Calculated properties

CsLiNb<sub>2</sub>S<sub>6</sub> (space group R32) by PBEsol => conventional cell volume (hexagonal axes) 637.2 Å³, number of formula units Z 3
InGa3Al2P6 (space group Cm) by HISS+SOC => conventional cell volume (Z = 2) 502.1 Å³